Simulation summary

Calculations on Ba6Pt2As (C2/m) with r²SCAN+rVV10 yield a layer spacing in the crystal of 7.57 Å and a shortest contact between layers of 4.85 Å. With r²SCAN+rVV10, we obtain for CoPdTe4 (P2/m) a layer spacing in the crystal of 5.30 Å and a shortest contact between layers of 3.32 Å. With r²SCAN+rVV10, we obtain for TcOCl2 (Immm) a layer spacing in the crystal of 5.98 Å and a shortest contact between layers of 3.55 Å. Calculations on CuTa2S6 (C2/m, #12) with r²SCAN+rVV10 yield a layer spacing in the crystal of 5.92 Å and a shortest contact between layers of 3.43 Å. Calculations on PdSO3 (C2/m) with r²SCAN+rVV10 yield a layer spacing in the crystal of 6.22 Å and a shortest contact between layers of 3.15 Å.